ordered Mg₀.₅Hg₀.₅SiAs₂ (I4̄)
functional: WC
unit cell volume (16 atoms): 383.6 Å³